DFT results

compound & space group & method & result \\
\hline
Fe2Pd2Ni3 & C2/m & v2-sregTM & magnetic moment 8.40 μB/formula unit \\
BeNiF₅ & P4/n & r2SCAN & net magnetic moment 0.00 μB per formula unit \\
Na₂AlRhO₄ & C2/m & r2SCAN+rVV10 & magnetic moment per formula unit 0.00 μB \\
Ba2YInSe5 & Cmc21 & r2SCAN+rVV10 & total magnetic moment per formula unit 0.00 μB \\
Sr2FeGaO5 & Fmmm & r2SCAN & magnetic moment 0.00 μB per formula unit \\
GaAl₂N₃ & Cmc2₁ & r2SCAN & net moment 0.00 μB/formula unit \\
CoMn₅S₈ & F4̄3m & r2SCAN & total magnetic moment 8.00 μB per formula unit \\
EuGdAlO₄ & I4mm & PBE & total spin moment 0.00 μB/formula unit \\